DFT results

Ba2LaNbO6 (space group P21/c), interstitial O by r²SCAN → E$_{bind}$ (single O interstitial) -0.38 eV, volume change on inserting one O atom 7.7 Å³, ΔM$_{tot}$ of the cell on adding one O atom 0.00 μ_B